crystal, symmetry, system, functional, remark, result
Ti6O(0001) [P-31c]/LuIr2(111) [Fd-3m] junction, -, -, r2SCAN+rVV10, -, interfacial work of separation 5.95 J/m^2; minimum interfacial distance 2.55 Å; contact potential difference Φ(film) − Φ(substrate) -1.06 eV
Ca8Pd5Au, I-4, -, DFT-r2SCAN, -, average volume of calcium atoms by Bader partitioning 15.0 Å^3; average volume of palladium atoms by Bader partitioning 38.1 Å^3; average volume of gold atoms by Bader partitioning 39.2 Å^3
triclinic C7H8Cl3N4ORe, "P-1, no. 2", -, r2SCAN+rVV10, -, elastic constant C44 10.8 GPa; elastic constant C55 5.0 GPa; elastic constant C66 4.3 GPa; elastic constant C14 1.8 GPa; elastic constant C15 0.6 GPa; elastic constant C16 -1.8 GPa
orthorhombic Cu2GeSe4Sr, "Ama2, no. 40", "substitutional Al on the Ge site, optimal growth conditions for forming the defect", r2SCAN with HSE06 band edges, -, defect formation energy with E_F halfway between the VBM and CBM 0.27 eV
tetragonal Co2PdTi, "P4/mmm, no. 123", -, DFT-r2SCAN, -, ρλ along the worst axis 15.5 ×10⁻¹⁶ Ω m²; transport spin polarization -42 %
orthorhombic PdPtSi, "Amm2, no. 38", under uniaxial strain of -1.5% in the [100] direction, PET-OMat-S (machine-learned potential), -, total energy per atom referenced to zero strain 0.925 meV/atom; uniaxial stress σ (positive in tension) -1.336 GPa
Sr2CuGa, R3m, -, rev-vdW-DF2, -, magnetic moment 0.00 Bohr magnetons per atom
Cd(IO3)2, P212121, -, r2SCAN+rVV10, -, "m*_DOS,h 7.9 mₑ; effective density of states in the valence band at room temperature 5.6e+20 per cm³; energy separation between the two highest valence bands 0.00 eV"
hexagonal MoS2Te2W, "P-6m2, no. 187", at 300 kelvin, r2SCAN+rVV10, -, 50% quantile of the κ_L-weighted phonon frequency distribution 83 cm^-1; 90% quantile of the κ_L-weighted phonon frequency distribution 126 cm^-1
orthorhombic ClIn, "Cmcm, no. 63", -, r2SCAN+rVV10 and r2SCAN, -, α_e 2.24; conduction-band polaron binding energy 47 meV; m*_pol (electron) 0.60 mₑ; Fröhlich polaron coupling constant for holes 2.17; polaron binding energy E_p (holes) 46 meV; m* (hole polaron) 0.55 mₑ
ZnSnSb2(110) [I-42d]/CaB2O4(101) [Pbcn] junction, -, -, r2SCAN+rVV10, -, interfacial work of separation 0.60 J/m^2; minimum interfacial distance 2.00 Å; interfacial dipole energy 0.45 eV
monoclinic Al14Ca11O32, "C2, no. 5", "vacancy on the O sublattice, on the 4c site with fractional coordinates (0.22, 0.3, 0.63)", r2SCAN with HSE06 band edges, further charges may be stable, (+2/+1) double donor level above the valence band 2.46 eV; (+2/+1) double donor level below the conduction band 2.44 eV; (+1/0) donor level above the valence band 3.25 eV; (+1/0) donor level below the conduction band 1.65 eV
monoclinic AuI3K, "P21/c, no. 14", -, r2SCAN+rVV10, -, distance between the nearest gold and iodine atoms 2.61 Å; distance between the nearest potassium and iodine atoms 3.59 Å
tetragonal Pd8Zr, "I4/mmm, no. 139", -, EAM (force field), -, G_Hill 34.52 GPa; Hill Young's modulus E_H 96.29 GPa; C11 215.2 GPa; C12 104.7 GPa; C13 139.9 GPa; C33 172.2 GPa
rock-salt CsF, Fm-3m, "(110) surface, ending in half a plane of CsF over CsF", DFT-r2SCAN, -, outward relaxation of surface Cs atoms relative to the slab center -0.12 Å; outward relaxation of surface F atoms relative to the slab center -0.26 Å
orthorhombic CuIrMoW, "F222, no. 22", -, vdW-DF-C09, -, DOS near E_F (about ±0.4 eV) 0.934 states/eV per atom
monoclinic Ba2O5Te, "C2/c, no. 15", holes in the valence band, HSE06 with spin–orbit coupling, "The holes are so heavy that they may hop rather than move in bands, which the calculation assumes", thermopower at room temperature for a doping level of 1e+18 cm⁻³ 752 μV/K; thermopower at room temperature for a doping level of 1e+19 cm⁻³ 554 μV/K; thermopower at room temperature for a doping level of 1e+20 cm⁻³ 358 μV/K; thermopower at room temperature for a doping level of 1e+21 cm⁻³ 177 μV/K
orthorhombic BaCrSe3, "C2221, no. 20", -, DFT-HSE06, -, theoretical band gap E_g 0.00 eV
triclinic Ca3N5Y3, "P-1, no. 2", -, DFT-r2SCAN, -, elastic constant C11 194 GPa; elastic constant C12 48.7 GPa; elastic constant C13 37.7 GPa; elastic constant C22 180 GPa; elastic constant C23 68.5 GPa; elastic constant C33 156 GPa
Mn3CoSb5, P63mc, -, r2SCAN+rVV10, the magnetic order is undecided, largest atom-resolved magnetic moment 3.81 μ_B; magnetization 0.00 T; absolute value of the spin polarization at E_F 0.00 %; energy change from FM to the most stable non-FM ordering -2 meV per magnetic atom
monoclinic GeSnY2, "P21/m, no. 11", -, DFT-r2SCAN, -, elastic constant C46 20.2 GPa
cubic Nb6PdRh(210), "Pm-3, no. 200", -, DFT-r2SCAN, -, WF 4.07 eV
orthorhombic BiCa6In5, "Cmmm, no. 65", -, DFT-r2SCAN, -, "ħω_p (intraband, unscreened) 4.00 eV; minimum unscreened plasma energy over polarizations 3.52 eV; lowest plasmon excitation energy 11.25 eV; plasmonic figure of merit −ε′/ε″ at 633 nm 0.75; solar absorptivity of the opaque material 33 %; luminous transmittance of a 10 nm thick film 36 %"
cubic FeRuSiTi, "F-43m, no. 216", -, DFT-r2SCAN, -, high-frequency dielectric constant ε_∞ 26.0; ionic dielectric constant ε_ion 25.6; optical refractive index 5.10; birefringence 0.000; below-gap reflectance 0.452; α_e 10.5 Å³ per formula unit
triclinic C13H12N2O5, "P-1, no. 2", -, r2SCAN+rVV10, -, average volume of carbon atoms by Bader partitioning 9.1 Å^3; average volume of hydrogen atoms by Bader partitioning 6.1 Å^3; average volume of oxygen atoms by Bader partitioning 16.0 Å^3; average volume of nitrogen atoms by Bader partitioning 8.3 Å^3
rhombohedral S8TaTi3, "R-3m, no. 166", -, r2SCAN+rVV10, -, modulus of rigidity (G) 23.4 GPa; Young's modulus (Y) 59.3 GPa; Poisson ratio 0.27; mass density 4.05 g/cm³; bulk modulus B 33.5 GPa; universal elastic anisotropy index 11
YMnAl2, Cmcm, -, DFT-r2SCAN, -, elastic constant C44 65.3 GPa; elastic constant C55 93.8 GPa; elastic constant C66 47.4 GPa
1T-MoS2, -, under 2 GPa, DFT-r2SCAN, -, DOS near E_F (about ±0.2 eV) 0.412 states/eV per atom; average band velocity magnitude at E_F 4.055 10⁵ m/s
CaIn2SnBi2, Pmc21, -, r2SCAN+rVV10, -, real part of the dielectric constant at a wavelength of 633 nm -10; imaginary relative permittivity (2nk) at 633 nm 29
monoclinic H26Mg7Sr6, "C2/m, no. 12", free carriers (electrons), HSE06 with spin–orbit coupling, -, thermopower at 600 K for a doping level of 1e+18 cm⁻³ -629 μV/K; thermopower at 600 K for a doping level of 1e+19 cm⁻³ -431 μV/K; thermopower at 600 K for a doping level of 1e+20 cm⁻³ -234 μV/K; thermopower at 600 K for a doping level of 1e+21 cm⁻³ -52 μV/K
orthorhombic K2Nd(NO3)5·2H2O(010), "Fdd2, no. 43", "terminated by H (out of KOH), with H, O, KO (out of KOH), N, 2 O, O, O, O, O, N, NdNO, N, O, O, O, O, 2 O, N, KOH, H, O, O, H, KOH and N beneath", DFT-r2SCAN, 4f levels left out, theoretical surface bandgap E_g 3.95 eV
Hf2ON2, I4/mmm, interstitial N, r2SCAN with HSE06 band edges, further charges may be stable, "E_ZPL (electron capture, initial charge 0) 1.59 eV; reorganization energy for electron capture by the q = 0 defect 0.99 eV; mean energy of the phonons coupled to electron capture by a center of charge 0 71 meV; lower-bound estimate of the Huang–Rhys parameter S for electron trapping in charge state 0 13.8; classical activation energy for non-radiative electron capture by a centre of charge 0 0.09 eV"